[spin-polarised G₀W₀@HSE06 (with r2SCAN+U's spin-orbit coupling added)] Cu2ZnMn(AsO4)2 [C2/m], start: HSE06: fundamental gap from one-shot GW on top of HSE06 including spin–orbit effects = 2.08 eV, splitting between majority- and minority-spin CBMs (HSE06-based G0W0, SOC included) = 0.00 eV, offset of the lowest unoccupied d level above the conduction band edge from HSE06-based G₀W₀ including spin-orbit coupling = 3.66 eV
[spin-polarised G₀W₀@HSE06 (with r2SCAN+U's spin-orbit coupling added)] NaFeCr4S8 [Cm], start: HSE06: fundamental gap from one-shot GW on top of HSE06 including spin–orbit effects = 1.34 eV, splitting between majority- and minority-spin CBMs (HSE06-based G0W0, SOC included) = 1.41 eV, offset of the lowest unoccupied d level above the conduction band edge from HSE06-based G₀W₀ including spin-orbit coupling = 0.00 eV
[spin-polarised G₀W₀@HSE06 (with r2SCAN+U's spin-orbit coupling added)] Na2CuO2 [Immm], start: HSE06: fundamental gap from one-shot GW on top of HSE06 including spin–orbit effects = 3.45 eV, splitting between majority- and minority-spin CBMs (HSE06-based G0W0, SOC included) = 0.00 eV, offset of the lowest unoccupied d level above the conduction band edge from HSE06-based G₀W₀ including spin-orbit coupling = 1.09 eV